According to r2SCAN+rVV10, monoclinic C10H12Cl2N2 in No. 14 has an electrons per atom (filled shells, C 2p) of 2.8, a band centre from the valence band top (filled shells, C 2p) of -5.01 eV, an electrons per atom (filled shells, H 1s) of 0.6, a band centre from the valence band top (filled shells, H 1s) of -6.64 eV, an electrons per atom (filled shells, N 2p) of 3.9 and a band centre from the valence band top (filled shells, N 2p) of -8.00 eV.

According to r2SCANh, triclinic Sr16Y7Bi8TiO48 in No. 1 (remark: the magnetic order is undecided) has a net moment of 0.01 μB/atom.

At the r2SCAN+rVV10 level, tetragonal CaLa2SbN in No. 123 shows a permittivity at 633 nm (ε1) of 0.16 and a permittivity at 633 nm (ε2) of 2.5.

According to DFT-PBEsol, rhombohedral InGa5AlAs7 in No. 160 (remark: without LO-TO splitting) has a top optical phonon of 371 cm-1.

At the DFT-r2SCAN level, rhombohedral Hg4Cd3Se2Te5 in No. 160 shows an energy of formation of -0.38 eV/atom.

At the DFT-r2SCAN level, orthorhombic ZnAlF5 in No. 71 shows a mean Bader basin volume (Zn) of 9.2 Å³, a mean Bader basin volume (Al) of 3.0 Å³ and a mean Bader basin volume (F) of 13.7 Å³.

According to DFT-r2SCAN, monoclinic ZnAuF6 in No. 14 has a mean Bader charge (Zn) of 1.59 e, a mean Bader charge (Au) of 1.93 e and a mean Bader charge (F) of -0.59 e.

According to DFT-r2SCAN, rhombohedral Li2CaMgCl6 in No. 146 has an energy above hull of 24 meV/atom, a cohesive energy of 3.75 eV/atom and a density of 2.23 g/cm³.

According to DFT-r2SCAN, triclinic Ra2Os7O18 in No. 2 has a states at the Fermi level of 0.31 per eV per atom.

According to DFT-r2SCAN, cubic MnTeS in No. 216 has a mean Bader basin volume (Mn) of 10.6 Å³, a mean Bader basin volume (Te) of 32.6 Å³ and a mean Bader basin volume (S) of 26.3 Å³.

At the DFT-r2SCAN level, LaPtAl4 in Cmcm shows a volume of 19.6 Å³/atom.

According to r2SCAN+U+rVV10, monoclinic W2O3I4 in No. 10 has a density of 6.44 g/cm³.

At the r2SCAN+U level, triclinic Na2Ni7O14 in No. 2 shows an energy above hull of 47 meV/atom and a density of 4.23 g/cm³.

According to DFT-HSE06, the (10-14) facet of rhombohedral As2Se2S in No. 166 (top layer As, then Se, from the bulk band edges) has a surface ionization energy of 5.18 eV.

At the DFT-r2SCAN level, 2H delafossite AgAlO2 (+2% axial strain in the [0001] direction) shows a lowest optical phonon at the zone centre (negative if imaginary) of 56.55 cm⁻¹, a mean electronic relative permittivity of 5.405, a long-wavelength refractive index (mean over directions) of 2.325 and a birefringence (extraordinary less ordinary index) of -0.029.

At the r2SCAN+rVV10 level, monoclinic K2LaPaTe4 in No. 10 shows a sizes of spin moments (with spin-orbit coupling, Pa) of 1.37 μB.

According to DFT-r2SCAN, orthorhombic Cr3Fe in No. 65 has a field gradient Vzz (Fe) of -3.85 ×10²¹ V/m² and a field gradient's asymmetry (Fe) of 0.20.

At the DFT-r2SCAN level, rhombohedral Fe12As5 in No. 155 shows a mean Bader basin volume (Fe) of 11.3 Å³ and a mean Bader basin volume (As) of 17.1 Å³.

At the rev-vdW-DF2 level, Lu2Ge2O5 in P-3m1 (on the lattice of Sc2Ge2O5) shows a median energy of the optical transitions of 4.954 eV.

At the DFT-r2SCAN level, cubic AgCuCr4Se8 in No. 216 (remark: metallic, and in good metals electrons carry most of the heat) shows a bulk over shear modulus of 3.41, a longitudinal sound speed of 4.27 km/s, a transverse sound speed of 1.96 km/s, a mean sound speed of 2.21 km/s, a Debye temperature of 239 K and a minimum lattice thermal conductivity of 0.60 W/(m K).

According to rev-vdW-DF2, cubic Cs2TaBr6 in No. 225 has a density of states within about 0.2 eV of the Fermi level of 1.127 states/eV per atom.

At the vdW-DF-C09 level, a sheet of LuOBr shows an electron affinity of 3.44 eV.

According to r2SCAN+U, KCu2H3Se2O10 in C2/m has a nearest neighbours (H–O) of 0.98 Å, a nearest neighbours (Se–O) of 1.62 Å, a nearest neighbours (Cu–O) of 1.95 Å and a nearest neighbours (K–O) of 2.72 Å.

At the DFT-r2SCAN level, monoclinic La2Cr3Si4 in No. 14 shows an electrons per atom (filled shells, La 5d) of 2.2, a band centre from the Fermi level (filled shells, La 5d) of -2.31 eV, an electrons per atom (filled shells, La 4f) of 0.2, a band centre from the Fermi level (filled shells, La 4f) of -1.51 eV, an electrons per atom (filled shells, Cr 3d) of 5.0 and a band centre from the Fermi level (filled shells, Cr 3d) of -2.11 eV.